formula	symmetry	functional	calculated E$_{gap}$ [eV]
Ba$_2$Ag$_4$BiAs$_3$	P$\bar{4}$m2	DFT-HSE06	0.0
LaTaPO	P4/nmm	HSE03+SOC	0.0